Simulation summary

NbTbBa₂O₆ (I4/m, #87); DFT (r2SCAN); ε_inf: 4.47; lattice contribution to the static dielectric constant: 39.1; refractive index (RI): 2.11; birefringence: 0.014; electronic zero-frequency reflectivity R(0): 0.128; optical polarizability: 19.5 Å³ per formula unit